When TaVSe5 (Pmc21) is calculated with PBEsol (remark: another spin order may be lower), the net magnetic moment is 0.80 μB per formula unit.
When Sc4FeOsTl2 (P4/mmm) is calculated with r²SCAN, the magnetic moment per formula unit is 1.0 μB.
We ran PBE on Cr2SiO4 (Fddd) (remark: in its own antiferromagnetic order) and found that its magnetic moment per formula unit is 0.00 μB.
When InVO2Se2 (P-6m2) is calculated with LDA, the total spin moment per formula unit is 0.41 μB.
We ran PBE0 on CaAlNbO5 (Cc) and found that its net magnetic moment is 0.00 μB/formula unit.
We ran LDA on ZrCo5 (F-43m) and found that its total magnetic moment is 5.94 μB/formula unit.
We ran r²SCAN on V4GaGe2Si (I4/mcm) and found that its total magnetic moment per formula unit is 0.00 μB.
We ran r²SCAN on PuB12 (Fm-3m) and found that its magnetic moment is 4.51 μB/formula unit.
When CaCdN (P4/nmm) is calculated with r²SCAN, the total magnetic moment is 0.00 μB/formula unit.
We ran r²SCAN on NaSbN2 (Pna21) and found that its M_tot is 0.00 μB per formula unit.
We ran r²SCAN on IrPtAlSi3 (R3m) and found that its magnetic moment per formula unit is 0.00 μB.
When YSnRuO6 (P-31c) is calculated with r²SCAN, the net magnetic moment is 0.00 μB/formula unit.
We ran PBEsol on BaSc6Te8 (P2/m) and found that its magnetic moment is 0.00 μB per formula unit.
When Tl2CuZnScTe4 (R3m) is calculated with r²SCAN, the total spin moment per formula unit is 0.00 μB.
When BiMn2O2(AsO4) (Pnma) is calculated with r2SCAN+U, the magnetic moment is 0.00 μB per formula unit.
When FePd4Ni7 (P2/m) is calculated with PBEsol (remark: another spin order may be lower), the total spin moment is 8.92 μB per formula unit.